DFT results

Calculations on KEu(SO4)2 [P-1] with DFT (r2SCAN) yield a convex hull distance ΔE_hull of 0.0 meV/atom, a cohesive energy per atom of 4.76 eV/atom and a ρ of 3.86 g/cm^3.
Calculations on orthorhombic GdCuSnSe3 [Cmcm, orthorhombic] with DFT (r2SCAN) yield a n(Gd 5d) per atom summed over filled states of 1.9, a n(Gd 4f) per atom summed over filled states of 7.1, a Gd 4f-band center vs. VBM (occupied states) of -5.08 eV, a n(Cu 3d) per atom summed over filled states of 9.7, a Cu 3d-band center vs. VBM (occupied states) of -2.01 eV and a n(Sn 5s) per atom summed over filled states of 1.9.
With r2SCAN with HSE06 band edges, we obtain for a C dopant on an O site in trigonal Sr3P6O6N8 [P-3, trigonal] a number of unpaired electrons in the +4 charge state of 0.00, a number of unpaired electrons in the +3 charge state of 1, a number of unpaired electrons in the +2 charge state of 0.00, a number of unpaired electrons in the +1 charge state of 1, a number of unpaired electrons in the 0 charge state of 0.00 and a number of unpaired electrons in the -1 charge state of 1.
With DFT (r2SCAN), we obtain for monoclinic AgIn(SeO4)2 (10-1) [C2/m, monoclinic] a γ_surf of 0.37 J m⁻².
With DFT (PBEsol), we obtain for Hf2Ta2Al3 [P6/mmm] (remark: without LO-TO splitting) a highest optical phonon frequency at Γ of 482 cm-1.
With r2SCAN+U, we obtain for trigonal FrMo(SO4)2 [P-3, trigonal] a valence band effective density of states N_v at 300 K of 1.3e+21 per cm³, an energy separation to the next valence band of the same spin of 0.29 eV and an absolute energy difference between the majority- and minority-spin VBMs of 1.44 eV.
Calculations on tetragonal AgHg2InS4 [I-42m, tetragonal] with r2SCAN+rVV10 yield a magnetic moment per atom of 0.00 μB per atom.
Calculations on triclinic FeV3O8 [P-1, triclinic] with r2SCAN+U shifted to the HSE06 gap yield a n (λ = 589 nm, E at 18° to c) of 2.52, a refractive index at 589 nm for light polarized at 18° to b of 2.60 and a RI at 589 nm (vibration direction 38° from a) of 2.85.
With BEEF-vdW, we obtain for monoclinic ZrSe3 (zirconium triselenide) [P21/m, monoclinic] an E_f of -1.05 eV/atom.
Calculations on tetragonal ordered Ga0.8Al0.2P0.8As0.2 [I-4m2, tetragonal] with GFN1-xTB (tight binding) yield a Voigt–Reuss–Hill shear modulus of 36.66 GPa, a VRH Young's modulus of 92.94 GPa, an elastic stiffness constant C11 of 122.0 GPa, an elastic stiffness constant C12 of 28.50 GPa, an elastic stiffness constant C13 of 49.55 GPa and an elastic stiffness constant C33 of 100.3 GPa.
Calculations on tetragonal TaGe2 (tantalum digermanide) [P4/nmm, tetragonal] with DFT (r2SCAN) yield a D(E_F) with spin-orbit interaction of 0.34 per eV per atom.
Calculations on BaSrSi4O4N4 [P1] with DFT (r2SCAN) yield a first-neighbor distance r(Si–O) of 1.61 angstrom, a first-neighbor distance r(Si–N) of 1.73 angstrom, a first-neighbor distance r(Sr–O) of 2.51 angstrom and a first-neighbor distance r(Ba–O) of 2.59 angstrom.
Calculations on orthorhombic La3CuAg3 [Imm2, orthorhombic] with DFT (r2SCAN) yield a single-crystal elastic constant C44 of 7.9 GPa, a single-crystal elastic constant C55 of 13.8 GPa and a single-crystal elastic constant C66 of 20.3 GPa.
With r2SCAN+rVV10, we obtain for trigonal RbCaErBr6 [P-31c, trigonal] a m_e* of 5.50 m_e.
With r2SCAN+U, we obtain for triclinic Fe2TaO5 [P-1, triclinic] a ρ of 6.82 g/cm^3 and an energy relative to competing phases of 51 meV/atom.
Calculations on Cs2BeTe2 [Ibam] with r2SCAN with spin–orbit coupling yield a magnitude of the valence-band spin splitting of 0.00 meV, a valence-band spin-splitting coefficient α of 0.00 eV Å, a conduction band spin-splitting energy of 0.00 meV and a conduction band spin splitting parameter α_c of 0.00 eV Å.
With DFT (r2SCAN), we obtain for hexagonal Zr5CuPb3 [P63/mcm, hexagonal] a n(Pb 6p) per atom summed over filled states of 3.0 and an occupied Pb 6p band center relative to the Fermi level of -2.52 eV.
With HISS, we obtain for Sn3TeSe8 [R-3m] (+2.25% shear strain between [11-20] and [0001]) (remark: doubtful) a calculated minimum direct band gap of 1.357 eV.
Calculations on orthorhombic Ta2Sb2S7 [Imm2, orthorhombic] with r2SCAN+rVV10 yield a hole mass along the a-axis of 0.86 m_e, an effective mass of holes in the b direction of 3.8 m_e and an effective hole mass along the crystallographic c axis of 4.0 m_e.
With r2SCAN+rVV10, we obtain for the (0001) surface of TlCrTe2 [P-3m1] (ending in half a plane of Tl over Te) a γ_surf of 0.34 J m⁻².
With HSE12s, we obtain for rhombohedral Ca3MoO6 [R-3, rhombohedral] a lowest zone-centre optic mode frequency (negative when imaginary) of 115.1 cm-1.
With DFT (r2SCAN), we obtain for HfZrPt12In2 [I4/mmm] an atomic volume of 16.2 Å³/atom.
Calculations on hexagonal Y2HfZn6 [P6/mmm, hexagonal] with DFT (r2SCAN) yield an Y atomic magnetic moment μ(Y) of 0.04 Bohr magnetons and a Hf atomic magnetic moment μ(Hf) of 0.21 Bohr magnetons.
Calculations on mobile holes (h⁺) in tetragonal LaBiO4 [I41/a, tetragonal] with HSE06 with spin–orbit coupling yield a S (900 K, doping 1e+18 cm⁻³) of 867 uV/K, a S (900 K, doping 1e+19 cm⁻³) of 669 uV/K, a S (900 K, doping 1e+20 cm⁻³) of 470 uV/K and a S (900 K, doping 1e+21 cm⁻³) of 272 uV/K.